Computed values

rhombohedral GeSb2Se4 in R3m, No. 160, for T = 300 K; r2SCAN+rVV10; lattice thermal conductivity (kL) 1.3 W/(m K); phonon thermal conductivity of the isotopically pure crystal 1.3 W/(m K); phonon thermal conductivity κph in grains of size 100 nm 1.2 W/(m K); lattice component of thermal diffusivity 0.87 mm²/s; ρc_v 1.55 MJ/(m³ K); heat-capacity-weighted anharmonic linewidth (% of frequency) 5.5